Computed values

* AgCu2PSe4 (I-42m), Ag vacancy: HSE06 transition level above valence band (0/-1) 0.04 eV, transition level below conduction band (0/-1) 1.21 eV